| formula | space group | functional | effective density of valence states at 300 K [per cm³] | distance to the next valence band of its spin [eV] | distance to the valence top of the other spin [eV] |
|---|---|---|---|---|---|
| AlCrF₆ | R-3, rhombohedral | r2SCAN+U | 5.2e+20 | 0.07 | 2.08 |
| Eu₂H₃Br | P-3m1, trigonal | r2SCAN | 2.2e+18 | 0.64 | 2.13 |
| Mo₃SeBr₇ | P3m1, trigonal | r2SCAN+U+rVV10 | 3.4e+20 | 0.18 | 0.66 |
| Tl₂HgUBr₈ | P2/m, monoclinic | r2SCAN+U | 4.4e+19 | 0.11 | 0.32 |
| C₁₈H₂₀CuN₆O₈ | P-1, triclinic | r2SCAN+rVV10 | 6.3e+20 | 0.70 | 0.58 |
| Rb3VCl6 | C2/c | r2SCAN+U+rVV10 | 6e+20 | 0.00 | 0.84 |
| CoHC5O4 | C2/m | r2SCAN | 2.2e+20 | 0.02 | 0.86 |
| Ba₅GaRh₂O₁₁ | Pnma, orthorhombic | r2SCAN | 2.8e+20 | 0.00 | 0.34 |